* NdSF (P4/nmm), Gd on Nd's site: r2SCAN with HSE06 band edges unpaired electrons outside 4f shells (charge +1) 1, unpaired electrons outside 4f shells (charge 0) 0.00
* Cs3Pr2PmS6 (cesium praseodymium promethium sulfide) (C2/m, no. 12), Pr-site vacancy (V_Pr): r2SCAN+rVV10 with HSE06 band edges (remark: further charges may be stable) unpaired electrons outside 4f shells (charge +3) 0.00, unpaired electrons outside 4f shells (charge +1) 0.00, unpaired electrons outside 4f shells (charge -1) 0.00, unpaired electrons outside 4f shells (charge -2) 1, unpaired electrons outside 4f shells (charge -3) 0.00
* AgMgVO4 (Pnma), Tb on Ag's site: r2SCAN with HSE06 band edges (remark: further charges may be stable) unpaired electrons outside 4f shells (charge +2) 0.00, unpaired electrons outside 4f shells (charge +1) 1, unpaired electrons outside 4f shells (charge 0) 2